DFT results

compound, space group, system, functional, remark, result, measured
Li2PbS3SeSi, Cm, -, r2SCAN, -, m_e* 0.49 mₑ, -
Ta4GaGeC2, P-6m2, -, r2SCAN, -, reflectivity at 450 nm 44 %; reflectivity at 550 nm 47 %; reflectivity at 633 nm 52 %; reflectivity at 650 nm 52 %, -
lanthanum nickel germanide (La5Ni2Ge5), C2/m, -, r2SCAN, -, electronic DOS at the Fermi energy 0.64 per eV per atom, -
lanthanum rhodium platinum arsenide (LaRhPtAs2), P4/nmm, -, r2SCAN, -, shortest Pt–As bond length 2.50 angstrom; shortest Rh–As bond length 2.54 angstrom; shortest La–Rh bond length 3.31 angstrom, -
D024 HfPt3, P63/mmc, -, r2SCAN, -, spectral position of the reflectivity minimum 480 nm; reflectance R(λ_dip) 52 %, -
intermetallic Mg3In12Bi, P4/mmm, -, r2SCAN, -, ρλ product along the least favorable axis 14.1 ×10⁻¹⁶ Ω m², -
Ba2SnSe2S2, Ama2, -, r2SCAN+rVV10, -, net magnetic moment μ 0.00 Bohr magnetons per atom, -
Al2Mg3O12Si3, Ia-3d, -, HSE06, -, theoretical minimum direct band gap 7.11 eV; theoretical E_gap with SO coupling 7.06 eV, "band gap 8.7 eV (pyrope, 300 K, normal-incidence specular reflectance)"
GaAs (110)/CrN (100) stack, -, -, r2SCAN+rVV10 with HSE06 band edges, -, valence band offset (GaAs relative to CrN) 0.275 eV; conduction band offset (GaAs relative to CrN) -0.0378 eV, -
Mg2Pb2SSe3, P3m1, -, MACE-MPA-0 (machine-learned potential), without LO-TO splitting, highest optical phonon frequency at Γ 319 1/cm, -
Ba6Ag5Sn, Immm, -, r2SCAN, "metallic, and in good metals electrons carry most of the heat", B/G 1.99; longitudinal wave velocity 2.67 km/s; sound velocity v_T (shear mode) 1.47 km/s; average sound velocity 1.63 km/s; Debye characteristic temperature 149 K; κ_min 0.29 W/(m·K), -
antifluorite rubidium selenide, Fm-3m, -, r2SCAN+rVV10, -, "pressure shift rate of the highest-frequency vibrational mode 12.4 cm-1/GPa; Grüneisen constant of the highest-frequency vibration 1.90; lowest mode Grüneisen parameter γ_i, excluding modes below 50 cm-1 1.4; bulk modulus B 16 GPa", -
Al4C2SSe, I-4, C on the S site (CS), r2SCAN with HSE06 band edges, -, ZPL energy for hole capture by the -2 charge state 1.56 eV; relaxation energy for hole capture in charge state -2 0.42 eV; average phonon energy ⟨ħω⟩ for hole trapping at a defect of charge -2 43 meV; Huang–Rhys factor (lower bound) for hole capture in the -2 charge state 9.7; classical barrier ΔE_b for non-radiative hole capture in the -2 charge state 0.77 eV; peak emission energy E_em for hole capture at charge -2 (if radiative) 1.14 eV, -
AgAsO6Se, P312, temp. 600 K, r2SCAN, -, median speed of the phonons responsible for heat conduction along the hardest heat-flow direction 2.0 km/s; median heat-carrier lifetime in the least thermally conductive direction 2.1 ps, -
strontium gallium hydride (SrGaH5), Pnma, "(001) facet, outermost layer Sr, subsurface 2 H, from the bulk band edges", r2SCAN, -, surface ionization energy 4.65 eV, -
RhAsS, P213, "(110) surface, 4.1 Å film", PBEsol, -, surface electron affinity 5.01 eV, -
intermetallic Rh2ZnAl, Fm-3m, -, HSE06, -, wavenumber of the lowest-lying optical phonon at the Brillouin zone centre (negative if imaginary) 209.5 1/cm, -
intermetallic Y3Ru2Cu, P4/mmm, -, PET-OMat-S (machine-learned potential), -, wavenumber of the lowest-lying optical phonon at the Brillouin zone centre (negative if imaginary) 65.18 1/cm, -
SrNiO3, P63mc, -, PBEsol+DMFT, -, max. long-lived d moment (PM state) 0.016 μB; maximum instantaneous local moment of a d shell 1.177 μB, -
indium aluminum phosphide (In2AlP3), Cm, -, PBEsol, -, mean atomic volume 20.1 Å³/atom, -
Ba2CuPO, P21/m, -, r2SCAN, -, ΔH_f -1.57 eV atom⁻¹, -
AgZnPS4, I-4, -, r2SCAN, -, ΔH_f -0.47 eV atom⁻¹, -
intermetallic MoPd3Pt3, P63/m, -, r2SCAN, -, occupation n_4d per Mo atom 5.0; DOS-weighted average of E − E_F over occupied Mo 4d states -3.35 eV; occupation n_4d per Pd atom 9.3; DOS-weighted average of E − E_F over occupied Pd 4d states -2.85 eV; occupation n_5d per Pt atom 8.9; DOS-weighted average of E − E_F over occupied Pt 5d states -3.69 eV, -
SrO, P63/mmc, -, r2SCAN, -, cell length a 3.547 angstrom; unit-cell parameter c 6.209 angstrom; density ρ 5.086 g/cm³; mean nearest-neighbor separation 2.570 angstrom; mean separation ⟨d⟩ between strontium and its 6 closest neighbors 2.570 angstrom, "SrO (rock-salt, Fm-3m): density 5.1 g/cm³"